| crystal | space group | functional | result |
|---|---|---|---|
| RhPd2Cu | R3m, #160 | DFT-r2SCAN | Rh-site Vzz -0.61 ×10²¹ V/m²; η of the EFG at Rh 0.00; Cu-site Vzz -1.30 ×10²¹ V/m²; η of the EFG at Cu 0.00; absolute value of eQV_zz/h at the copper nucleus 6.93 MHz; position of the highest-frequency peak in the copper NQR spectrum 3.47 MHz |
| K2Mg2SbAs | P4mm, #99 | r2SCAN+rVV10 | Mg-site Vzz 0.42 ×10²¹ V/m²; η of the EFG at Mg 0.72; absolute value of eQV_zz/h at the magnesium nucleus 2.00 MHz; position of the highest-frequency peak in the magnesium NQR spectrum 0.555 MHz; Sb-site Vzz 5.51 ×10²¹ V/m²; η of the EFG at Sb 0.00 |
| CaGaTaO5 | C2/c, #15 | DFT-r2SCAN | Ca-site Vzz 5.35 ×10²¹ V/m²; η of the EFG at Ca 0.16; absolute value of eQV_zz/h at the calcium nucleus 5.27 MHz; position of the highest-frequency peak in the calcium NQR spectrum 1.13 MHz; Ga-site Vzz 3.09 ×10²¹ V/m²; η of the EFG at Ga 0.45 |
| AgV2O6H | C2/c, #15 | DFT-r2SCAN | H-site Vzz 0.72 ×10²¹ V/m²; η of the EFG at H 0.03; absolute value of eQV_zz/h at the hydrogen nucleus 0.050 MHz; position of the highest-frequency peak in the hydrogen NQR spectrum 0.038 MHz |